Calculated properties

CsBrF6 (No. 166); GGA-PBEsol; ρ_calc 3.665 g cm⁻³; average nearest-neighbor distance 2.039 Å; unit-cell parameter a 8.019 Å; cell length c 7.977 Å; average distance from the Cs site to its 12 nearest neighbors 3.185 Å
In7SnBi2 (No. 2); r²SCAN+rVV10; Fermi-level DOS projected onto In 5s orbitals (per eV per In atom) 0.086; Fermi-level DOS projected onto In 5p orbitals (per eV per In atom) 0.34; Fermi-level DOS projected onto Sn 5s orbitals (per eV per Sn atom) 0.083; Fermi-level DOS projected onto Sn 5p orbitals (per eV per Sn atom) 0.35; Fermi-level DOS projected onto Bi 6s orbitals (per eV per Bi atom) 0.040; Fermi-level DOS projected onto Bi 6p orbitals (per eV per Bi atom) 0.46